DFT results

Ag2HgGeSe3S (#8) by r2SCANh → heat of formation -0.29 eV/atom